{"formula": "Zr3Mg", "sg": "I4/mmm", "xc": "r²SCAN+D3(BJ)", "remark": "doubtful", "mean Fermi velocity [10⁵ m/s]": 2.524}